DFT results

Crystal	Space group	Case	Method	Defect formation energy [eV]
tetragonal Pd2La2Ca	P4/mbm	Vac_Ca[0], 30-atom simulation cell, with respect to the elemental phases	PBEsol	1.26